Computed values

Task: estimate the r2SCAN result for tetragonal Li3Cu2Al5S10 in No. 122 (remark: or more).
Answer: largest principal effective mass of holes 50 m_0

Q: What does r2SCAN+rVV10 give for rhombohedral ZnAlAsSe in No. 160?
A: The largest principal effective mass of holes is 1.47 m_0, the splitting between the top two valence bands at the VBM is 0.00 eV, the smallest energy separation to the next band among states near the valence band maximum is 0.00 eV and the splitting between the spin-up and spin-down valence band maxima is 0.00 eV.